Computed values

Calculations on Ba2SrS3 (P-3m1) with EV93 yield an electron band mass of 0.50 m_0.
Calculations on In vacancy in InGa3N4 (P-43m) with r2SCAN with HSE06 band edges yield an emission FWHM at 300 K for hole capture in charge state -1 of 0.37 eV.